DFT results

Ga3SbS3 in Cm by hybrid DFT (HSE06) → unit-cell volume 356.7 Å³, number of atoms in the cell 14, volume per atom 25.48 Å³
ScAlGa2O6 in R3 by AM05 → unit-cell volume (hexagonal axes) 297.7 Å³, number of atoms in the cell 30
Nb8V in I4/mmm by SCAN+rVV10 → unit-cell volume (Z = 2) 311.0 Å³, volume per atom 17.28 Å³
BaThTe4 in C2/m by r2SCAN+rVV10 → unit-cell volume 847.9 Å³, number of atoms in the cell 24
Ba2AuO3 in Immm by vdW-DF-cx → unit-cell volume 215.7 Å³, number of atoms in the cell 12, volume per atom 17.97 Å³
TiCo2Al in P4/mmm by DFT-PBE → unit-cell volume 49.54 Å³, number of atoms in the cell 4
ZB InP by PBEsol+D3(BJ) → unit-cell volume 197.6 Å³, number of atoms in the cell 8
TiTaGaC in P-3m1 by DFT-PBEsol → unit-cell volume 109.4 Å³, number of formula units Z 2
SnGeTe3 in P-31m by BEEF-vdW → unit-cell volume 342.4 Å³, number of atoms in the cell 10
Y3BiO6 in Ia-3 by r2SCAN+rVV10 → unit-cell volume 1227 Å³, number of formula units Z 8, volume per atom 15.34 Å³
Hg2SeTe in P-4m2 by DFT-PBE → unit-cell volume 135.2 Å³, number of formula units Z 1, volume per atom 33.81 Å³
Sc6Ga2N in Fm-3m by r2SCAN+rVV10 → unit-cell volume 669.6 Å³, number of atoms in the cell 36
MgSe in I-4m2 by DFT (r2SCAN) → unit-cell volume (Z = 2) 105.2 Å³
Co3PtCu in R3m by DFT (r2SCAN) → unit-cell volume (hexagonal axes) 182.9 Å³, number of formula units Z 3
VNi2Ga in Fm-3m by DFT-PBEsol → unit-cell volume (Z = 4) 188.9 Å³
CuAlSeTe in Cc by PET-OMat-S (machine-learned potential) → unit-cell volume 399.1 Å³, number of formula units Z 4
NiPtS2 in P-3m1 by MACE-MPA-0 (machine-learned potential) → unit-cell volume (4 atoms) 60.27 Å³
Ba2TbTaO6 in I4/m by DFT (r2SCAN) → unit-cell volume (Z = 2) 304.0 Å³
RbAu2PSe4 in I222 by DFT-PBEsol → unit-cell volume (16 atoms) 446.6 Å³
orthorhombic NiGe in Pnma by DFT (LDA) → unit-cell volume (8 atoms) 101.3 Å³
TiZrCrMo3 in R3m by DFT (r2SCAN) → unit-cell volume (hexagonal axes, 18 atoms) 300.4 Å³
Ba6SrZr(BO3)6 in R-3 by DFT (r2SCAN) → unit-cell volume (hexagonal axes) 1404 Å³, number of atoms in the cell 96, volume per atom 14.63 Å³
AcZnPa2N5 in I4/mcm by DFT (r2SCAN) → unit-cell volume 508.0 Å³, number of atoms in the cell 36
Li2CePb3 in P-3m1 by DFT-PBE → unit-cell volume 154.1 Å³, number of atoms in the cell 6, volume per atom 25.68 Å³
LiAgIn4Se6I2 in P1 by DFT-PBEsol → unit-cell volume (Z = 1) 416.6 Å³, volume per atom 29.76 Å³
Hg7O3Cl2 in Pbcm by DFT (r2SCAN) → unit-cell volume (Z = 4) 1091 Å³
Ta7B4C4 in Immm by r2SCAN+rVV10 → unit-cell volume 321.3 Å³, number of formula units Z 2
Lu2Ge2O7 in C2/m by DFT-PBE → unit-cell volume (Z = 2) 308.4 Å³, volume per atom 14.02 Å³
CaI2 in P-3m1 by BEEF-vdW → unit-cell volume (Z = 1) 134.7 Å³
Ir7Pt in Fmm2 by DFT-PBEsol → unit-cell volume 456.4 Å³, number of formula units Z 4, volume per atom 14.26 Å³
Ba2TiSi2O8 in P4bm by hybrid DFT (HSE06) → unit-cell volume (Z = 2) 383.2 Å³, volume per atom 14.74 Å³
MoAl2 in Cmmm by DFT-PBEsol → unit-cell volume 178.9 Å³, number of formula units Z 4